Computed values

GeSi2O6 in C2 was studied in r2SCAN, quasi-harmonic to first order, at constant pressure, with the electrons' part, if any, where its Cp(300 K) from r2SCAN equals 141.3 J/(mol K).

Within r2SCAN, quasi-harmonic to first order, at constant pressure, with the electrons' part, if any, FeSi4P4 in P1 is found to have a Cp(300 K) from r2SCAN of 180.9 J/(mol K).

Within r2SCAN, quasi-harmonic to first order, at constant pressure, with the electrons' part, if any, corundum-type Mg4Ta2O9 is found to have a Cp(300 K) from r2SCAN of 280 J/(mol K).

NiPdTe in Pnma was studied in r2SCAN, quasi-harmonic to first order, at constant pressure, with the electrons' part, if any, where its Cp(300 K) from r2SCAN equals 75.6 J/(mol K).

Ti3O3N2 in Cmcm was studied in r2SCAN, quasi-harmonic to first order, at constant pressure, with the electrons' part, if any, where its Cp(300 K) from r2SCAN equals 145.6 J/(mol K).

Os11IrSi12 in P4/mmm was studied in r2SCAN, quasi-harmonic to first order, at constant pressure, with the electrons' part, if any, where its Cp(300 K) from r2SCAN equals 545 J/(mol K).

Within r2SCAN, quasi-harmonic to first order, at constant pressure, with the electrons' part, if any, L12 CrNi3 is found to have a Cp(300 K) from r2SCAN of 96.4 J/(mol K).

LiEuSn in P-6m2 was studied in r2SCAN, quasi-harmonic to first order, at constant pressure, with the electrons' part, if any, where its Cp(300 K) from r2SCAN equals 73.5 J/(mol K).